Computed values

## zinc-blende MnSe in F-43m
r2SCAN results
volume of the unit cell (8 atoms): 199.3 Å³

## triclinic Se3I2Br2 in P-1, #2
r2SCAN+rVV10 results
unit cell volume: 487.2 Å³
number of atoms in the cell: 14